Simulation summary

formula	symmetry	method	remark	result
orthorhombic MgPt2Ni	Cmmm, no. 65	HSE06	-	unit cell volume (8 atoms) 115.3 Å³
trigonal GaBSb2	P3m1, no. 156	PET-OMat-S (machine-learned potential)	-	unit cell volume 95.31 Å³; number of atoms in the cell 4
tetragonal Ti2Au	I4/mmm, no. 139	PBEsol	-	unit cell volume 99.48 Å³; number of atoms in the cell 6; volume per atom 16.58 Å³
orthorhombic RuPd2Ni3GeSi2	Amm2, no. 38	OFR2	-	unit cell volume 224.9 Å³; number of atoms in the cell 18
cubic BaPtSi	P2_13, no. 198	r²SCAN	-	unit cell volume (12 atoms) 297.6 Å³; volume per atom 24.80 Å³
Ag14Sb12O37	R-3	r²SCAN	-	unit cell volume (hexagonal axes, 189 atoms) 2531 Å³
thortveitite (Sc2Si2O7)	C2/m	PBEsol	-	unit cell volume 253.0 Å³; number of formula units Z 2; volume per atom 11.50 Å³
monoclinic CaPS3	C2/m, no. 12	PET-MAD-S 1.6+D3(BJ) (machine-learned potential)	-	unit cell volume 480.9 Å³; number of atoms in the cell 20
tetragonal Au2UTe6	I4/mmm, no. 139	r2SCAN+rVV10	-	unit cell volume 492.7 Å³; number of atoms in the cell 18; volume per atom 27.37 Å³
TiSi2	P6422	PET-OMat-S (machine-learned potential)	-	unit cell volume (9 atoms) 127.4 Å³
tetragonal NpSbTe	P4/nmm, no. 129	PBEsol	-	unit cell volume (6 atoms) 159.0 Å³
monoclinic ordered Hg0.5Zn0.5S0.5Se0.5	Pm, no. 6	Stillinger-Weber (force field)	-	unit cell volume 190.4 Å³; number of atoms in the cell 8; volume per atom 23.80 Å³
tetragonal CaAl2S4	P-42m, no. 111	MS2	-	unit cell volume 174.6 Å³; number of formula units Z 1
CeHg	Pm-3m	PBEsol	-	unit cell volume (2 atoms) 52.66 Å³
KAgMg2F6	I-42m	r²SCAN	-	unit cell volume (Z = 2) 245.0 Å³; volume per atom 12.25 Å³
tetragonal PbCl2	P4_2/mnm, no. 136	PBE	-	unit cell volume 207.0 Å³; number of atoms in the cell 6
langbeinite-type Tl2Cd2(SO4)3	-	LDA	-	unit cell volume (Z = 4) 1063 Å³
hexagonal La2O2S	P-3m1, no. 164	PBEsol	-	unit cell volume (5 atoms) 96.32 Å³
rhombohedral LaCo2Si	R-3m, no. 166	rVV10	-	unit cell volume (hexagonal axes, 12 atoms) 212.0 Å³
trigonal RbLiTiF6	P312, no. 149	SCAN+rVV10	-	unit cell volume 138.2 Å³; number of atoms in the cell 9
orthorhombic MgV4O8	Imm2, no. 44	HSE06	-	unit cell volume 290.4 Å³; number of formula units Z 2
BaCo2RuO5	P63mc	r2SCAN+U	-	unit cell volume (36 atoms) 469.4 Å³
orthorhombic GaO	Immm, no. 71	GFN1-xTB (tight binding)	doubtful: it relaxed to a cell whose proportions differ from the given one's by over 8%	unit cell volume 116.4 Å³; number of atoms in the cell 8
tetragonal Ta4Rh5Sb5	I-4, no. 82	r²SCAN	-	unit cell volume (Z = 2) 577.9 Å³